{"compound": "2H-aluminum nitride", "system": "N_i–Hf_Al pair", "method": "HSE", "binding energy (positive if they attract) (Hf_Al(+1) + N_i(+1) → Hf_Al–N_i(+2)) [eV]": -0.68, "binding energy (positive if they attract) (Hf_Al(+1) + N_i(0) → Hf_Al–N_i(+1)) [eV]": 0.78, "binding energy (positive if they attract) (Hf_Al(+1) + N_i(-1) → Hf_Al–N_i(0)) [eV]": 1.63, "binding energy (positive if they attract) (Hf_Al(+1) + N_i(-3) → Hf_Al–N_i(-2)) [eV]": 2.95}